formula & symmetry & method & result \\
\hline
NaLiCa$_{2}$In$_{2}$F$_{12}$ & P3 & HSE06 & unit cell volume 206.0 Å³; number of formula units Z 1 \\
HfZr$_{2}$GeO$_{8}$ & P-4m2 & MACE-MPA-0+D3(BJ) (machine-learned potential) & unit-cell volume 133.4 Å³; number of atoms in the cell 12; volume per atom 11.12 Å³ \\
RuB$_{3}$ & Pmmn & r2SCAN & unit cell volume 134.1 Å³; number of atoms in the cell 16; volume per atom 8.380 Å³ \\
Ni$_{3}$B & Pnma & LDA & volume of the conventional unit cell 141.6 Å³; number of atoms in the cell 16 \\
HfSb & Pm-3m & PBE & conventional cell volume (2 atoms) 44.56 Å³; volume per atom 22.28 Å³ \\
SnSi$_{2}$ & Fm-3m & PBEsol & unit cell volume 269.8 Å³; number of atoms in the cell 12 \\
HoPt$_{2}$ & Fd-3m & rVV10 & unit cell volume (24 atoms) 464.6 Å³ \\
GdSnGe & Cmcm & r2SCAN & cell volume 292.9 Å³; number of atoms in the cell 12 \\
pyrochlore Cd$_{2}$Ta$_{2}$O$_{7}$ & - & PET-OMat-S+D3(BJ) (machine-learned potential) & unit-cell volume (88 atoms) 1143 Å³ \\
BaHgIn & Pnma & r2SCAN & volume of the conventional unit cell (Z = 4) 382.9 Å³; volume per atom 31.91 Å³ \\
hexagonal close-packed Ir & - & PET-OMat-S (machine-learned potential) & cell volume (2 atoms) 29.13 Å³ \\
LN-type ZnSnO$_{3}$ & - & PBEsol & cell volume V (hexagonal axes) 339.5 Å³; number of formula units Z 6; volume per atom 11.32 Å³ \\
As$_{2}$Sb$_{2}$S$_{3}$Te$_{3}$ & P-1 & r2SCAN+D3(BJ) & unit-cell volume 266.0 Å³; number of atoms in the cell 10 \\
α-GeTe & R3m & LDA & volume of the conventional unit cell (hexagonal axes) 153.9 Å³; number of formula units Z 3 \\
CdAlSbTe & R3m & r2SCAN+rVV10 & unit cell volume (hexagonal axes) 378.7 Å³; number of atoms in the cell 12 \\
TaNbSe3 & P21/m & r2SCAN+rVV10 & conventional cell volume 201.7 Å³; number of atoms in the cell 10 \\
Cs$_{5}$KI$_{6}$ & C2/m & r2SCAN+rVV10 & unit-cell volume 1299 Å³; number of atoms in the cell 24 \\
BaMgPb & P4/nmm & PBEsol & conventional cell volume 198.3 Å³; number of atoms in the cell 6; volume per atom 33.05 Å³ \\
ilmenite-type LiNbO$_{3}$ & R-3 & PBE & conventional cell volume (hexagonal axes) 343.8 Å³; number of atoms in the cell 30 \\
VO(AsO$_{4}$) & P4/n & r2SCAN+rVV10 & unit-cell volume (Z = 2) 163.9 Å³ \\
HfRuCoAl & Imm2 & PET-OMat-S (machine-learned potential) & cell volume (Z = 2) 116.1 Å³ \\
CsCl & F-43m & PBEsol & volume of the conventional unit cell (Z = 4) 447.7 Å³; volume per atom 55.97 Å³ \\
HfZr$_{3}$S$_{8}$ & I-42m & r2SCAN & unit cell volume 501.6 Å³; number of formula units Z 2 \\
ZrSnS$_{3}$Te & P3m1 & r2SCAN+rVV10 & unit cell volume 151.8 Å³; number of atoms in the cell 6 \\
Mn4Co8Si3Ge & Pm-3m & PBEsol & unit-cell volume 174.0 Å³; number of formula units Z 1 \\
Li2TlAsBr6 & R-3 & r2SCAN & unit cell volume (hexagonal axes) 932.2 Å³; number of formula units Z 3 \\
N-phase NaNbO$_{3}$ & - & r2SCAN & unit-cell volume (hexagonal axes) 358.5 Å³; number of formula units Z 6 \\
LiGaAl2SnAs4 & R3m & r2SCAN & unit cell volume (hexagonal axes, Z = 3) 647.5 Å³ \\
Hf$_{2}$ZrS$_{4}$Se$_{2}$ & Cm & LDA & unit cell volume (18 atoms) 390.5 Å³ \\
Mg$_{2}$ZnSTe$_{2}$ & P3m1 & PBE & cell volume V (6 atoms) 175.3 Å³ \\
trirutile-type Bi$_{2}$MgO$_{6}$ & - & r2SCAN & unit-cell volume (18 atoms) 229.0 Å³; volume per atom 12.72 Å³ \\
ZrNbO$_{4}$ & Cmmm & r2SCAN & unit cell volume 149.2 Å³; number of atoms in the cell 12; volume per atom 12.43 Å³ \\